Formula  Space group  System  Functional  Result  expt.
Ni5Pt  Cmmm  -  r2SCAN meta-GGA  optical dielectric constant (real part, 633 nm) -15; ε_2 at 633 nm 23  -
KBaRhO₃  C2/m  -  r2SCAN meta-GGA  closest Rh–O contact distance 1.88 Å; closest Ba–O contact distance 2.62 Å; closest K–O contact distance 2.84 Å  -
rock-salt lithium chloride  Fm3̄m  -  HSE06 hybrid DFT  unit cell dimension a 5.113 Å  a = 5.13 Å (cF8)
U2SbN2  I4/mmm  (100) surface, 3.8 Å film  DFT (PBEsol)  net spin moment 0.60 Bohr magnetons per atom  -